Computed values

Sc3GaTe6 (No. 36), scandium-on-gallium antisite (Sc(Ga)), defect formation energy minimized over growth conditions by r2SCAN+rVV10 with HSE06 band edges → formation energy with the Fermi level at midgap 0.96 eV
K4B10O15(OH)4 (No. 15), beryllium-for-boron substitution (Be(B)), 8f site at (0.04, 0.34, 0.83), most favorable growth conditions for the defect by r2SCAN with HSE06 band edges (remark: further charges may be stable) → formation energy with the Fermi level at midgap 0.28 eV
ScOCl (Pmmn), S on Cl's site, in the growth that favours it most by r2SCAN+rVV10 with HSE06 band edges → formation energy with the Fermi level at midgap 1.34 eV
tetragonal PbTiO3 (No. 99), lead-site vacancy (V(Pb)), defect formation energy minimized over growth conditions by r2SCAN with HSE06 band edges (remark: further charges may be stable) → formation energy with the Fermi level at midgap 0.35 eV
Mg2ZnSe2S (No. 36), lithium-for-magnesium substitution (Li(Mg)), defect formation energy minimized over growth conditions by r2SCAN with HSE06 band edges (remark: further charges may be stable) → formation energy with the Fermi level at midgap 0.14 eV
MgZn2Se3 (No. 9), zinc-site vacancy (V(Zn)), 4a site (0.0, 0.25, 0.5), most favorable growth conditions for the defect by r2SCAN with HSE06 band edges → formation energy with the Fermi level at midgap 1.42 eV
AsSe2 (No. 5), antimony-for-selenium substitution (Sb(Se)), 4c site (0.03, 0.28, 0.93), most favorable growth conditions for this defect by r2SCAN+rVV10 with HSE06 band edges → formation energy with the Fermi level at midgap 1.16 eV
bixbyite In2O3 (Ia-3), Ru on In's site, site 8a at 0 0 0, in the growth that favours it most by r2SCAN with HSE06 band edges (remark: further charges may be stable) → formation energy with the Fermi level at midgap -0.93 eV